* Ti2CAs (No. 194): r2SCAN meta-GGA net magnetization 0.0 μ_B/atom
* Rb2Ba2O3 (R-3m): r2SCAN meta-GGA net magnetization 0.0 μ_B/atom
* Cu2Co2PtNi (P4/mmm), -0.5% biaxial strain in the (001) plane: DFT (PBEsol) net magnetization 0.7 μ_B/atom
* Sr3Sc2O6 (No. 63): HSE06 hybrid DFT net magnetization 0.0 μ_B/atom
* Cs2PuAs2O6 (No. 12): r2SCAN+rVV10 net magnetization 0.0 μ_B/atom
* HgGe5Si2SbAs (No. 44): HSEsol net magnetization 0.0 μ_B/atom
* MgVP4O12 (No. 15): r2SCAN+U (remark: the magnetic order is undecided) net magnetization 0.2 μ_B/atom
* CsY2F7 (No. 65): r2SCAN meta-GGA net magnetization 0.0 μ_B/atom
* FeIr3 (No. 123): r2SCAN meta-GGA net magnetization 0.0 μ_B/atom
* Nb2InN (No. 194): r2SCAN meta-GGA net magnetization 0.0 μ_B/atom
* CaRu2O5 (P21/c): r2SCAN meta-GGA (remark: the magnetic order is undecided) net magnetization 0.2 μ_B/atom
* τ-phase U2Co21B6: r2SCAN meta-GGA net magnetization 0.8 μ_B/atom
* CsLiMnSe2 (No. 119): r2SCAN+rVV10 net magnetization 0.0 μ_B/atom
* ordered AcAs0.25P0.75 (No. 221): r2SCANh net magnetization 0.0 μ_B/atom
* Hf4Zr2Mo2ON (No. 139): r2SCAN meta-GGA net magnetization 0.0 μ_B/atom
* Ti2In3 (No. 83): DFT (PBEsol) net magnetization 0.0 μ_B/atom